compound	space group	functional	energy separation between the two highest valence bands [eV]
Ag2Te4O11	P-1	DFT (r2SCAN)	0.01
PtTl2Te3O12	R-3m	DFT (r2SCAN)	0.00
KLiBi2F8	P-1	DFT (r2SCAN)	0.09
Ga3Tl2RbF12	R-3m	DFT (r2SCAN)	0.02
Ga4As3P	P-43m	DFT (r2SCAN)	0.00
Mg2ZnO3	P-3m1	DFT (r2SCAN)	0.00
WLu2Ba3O9	P-3m1	DFT (r2SCAN)	0.00
CaTlRbCl4	I4mm	r²SCAN+rVV10	0.15
Rb5SbO4F2	Amm2	DFT (r2SCAN)	0.02
MgPH	C2	DFT (r2SCAN)	0.01
niobium dioxide (NbO2)	P21/c	DFT (r2SCAN)	0.00
TiTcFeSb	F-43m	DFT (r2SCAN)	0.00